Be4HgTe5 (I-4m2) / MGGAC / directional harmonic mean hole mass ⟨1/mh*⟩⁻¹: 0.416 m₀ / 50th-percentile optical transition energy: 5.912 eV
CuAgAu2 (Immm) / DFT (LDA) / mean density of states in a window of roughly ±0.2 eV centred on EF: 0.260 states/eV per atom / average Fermi velocity: 11.11 10⁵ m/s
Ni8LaBa2CsP8 (P4/nmm) / DFT (r2SCAN) / current spin polarisation (positive for majority spin): 0.00 % / minimum plasma frequency over all directions: 0.37 eV / maximum plasma frequency over all directions: 5.08 eV / bulk resistivity times mean free path, ρ0λ: 13.9 10⁻¹⁶ Ω m² / resistivity times electron mean free path along the axis where the product is smallest: 9.3 10⁻¹⁶ Ω m² / (ρλ)_max (worst axis): 815.9 10⁻¹⁶ Ω m²
PbCa2Sb2 (Immm) / BEEF-vdW / softest optical mode frequency at q = 0 (negative if unstable): 51.40 cm^-1